Calculated properties

silver monoxide (P4_2/mmc) was studied in r²SCAN, where its density equals 7.08 g/cm³, its cohesive energy equals 3.01 eV/atom and its states at Fermi level equals 0.423 per eV per atom. When AgO (P21/c) is measured, the density is 7.483 g/cm³ (298 K). CsS2 (Cm) was studied in r²SCAN+rVV10, where its volume equals 33 Å³ per atom. BaPbZr2O6 (Cmmm) was studied in LDA, where its volume equals 14 Å³ per atom. Ti3P (I-4) was studied in r²SCAN, where its net moment equals 0.0 μB per atom. Al4Co2Fe3W (R-3m) was studied in r²SCAN, where its density equals 8.18 g/cm³ and its cohesive energy equals 4.84 eV/atom. niobium(IV) oxide (P2_1/c) was studied in r²SCAN+D4, where its density equals 5.92 g/cm³ and its energy above competing phases equals 10 meV/atom. When NbO2 (tetragonal, I41/a) is measured, the density is 5.9 g/cm³ (theoretical density). Within GGA-PBEsol, Cl3CsZn (Pm-3m) is found to have a lowest optical phonon at the zone centre (negative if imaginary) of 38.88 cm⁻¹, a mean electronic relative permittivity of 4.001, a long-wavelength refractive index (mean over directions) of 2.000 and a birefringence (extraordinary less ordinary index) of 0.000. Within r²SCAN, In3La (Pm-3m) is found to have a volume of 27 Å³ per atom. Within r²SCAN, GaPt (P2_13) is found to have a calculated band gap of 0.0 eV. Experimentally, it has a band gap of 0 eV (B20, a metal, no gap). AcRbTe2 (R-3m) was studied in HSE, where its calculated least direct gap equals 2.96 eV. AlN2Sc (R3m) was studied in GGA-PBE, where its volume equals 13 Å³ per atom. H4NaTh (P4/mmm) was studied in r²SCAN, where its net moment equals 0.0 μB per atom. N3W4 (I4/mmm) was studied in LDA, where its energy of formation equals -0.3 eV per atom. Within r²SCAN+U, Br2Cl4K2V (I4/m) is found to have a volume of 28 Å³ per atom. C3PbSc6Tl2Y3 (P4/mmm) was studied in PBEsol with the coupling to phonons, where its Sommerfeld coefficient γ equals 13.73 mJ/(mol K²). Within r²SCAN, LiNiO2 (I41/amd) is found to have a volume of 8 Å³ per atom.